DFT results

Task: estimate the r2SCAN meta-GGA result for orthorhombic Al2Sc2Y (No. 63).
Answer: wavelength (dip in reflectance) 450 nm and reflectance (dip in reflectance) 52 %